TlBiSe2 (thallium bismuth diselenide) in R-3m by r²SCAN and r²SCAN+rVV10 => highest polar LO phonon frequency 160 cm⁻¹